First-principles data

AsAuS$_{4}$ in C2/c was studied in DFT-HSE06, where its unit cell volume equals 599.3 Å³ and its number of atoms in the cell equals 24.
Within CHGNet 0.3.0 (machine-learned potential), TiVO4 in I-4m2 is found to have a volume of the unit cell (12 atoms) of 139.8 Å³ and a volume per atom of 11.65 Å³.
Ta4GeC2As in P-6m2 was studied in DFT-r2SCAN, where its volume of the conventional unit cell equals 113.4 Å³ and its number of formula units Z equals 1.
Within r²SCAN+D3(BJ), AgPdSr$_{2}$ in R3m is found to have a volume of the conventional unit cell (hexagonal axes) of 411.7 Å³ and a number of formula units Z of 3.
LaPbAlZrO6 in F-43m was studied in DFT (LDA), where its cell volume equals 479.5 Å³, its number of atoms in the cell equals 40 and its volume per atom equals 11.99 Å³.
Within PET-OMat-S+D3(BJ) (machine-learned potential), SSe$_{6}$TeW$_{4}$ in Cm is found to have a unit cell volume of 487.1 Å³ and a number of formula units Z of 2.
Within r²SCAN+SOC, AlGaSc$_{6}$Si$_{4}$ in C2/m is found to have a cell volume V of 448.4 Å³, a number of atoms in the cell of 24 and a volume per atom of 18.68 Å³.
Within PET-OMat-S (machine-learned potential), GeSi$_{9}$ in Imm2 is found to have a volume of the conventional unit cell of 413.9 Å³ and a number of formula units Z of 2.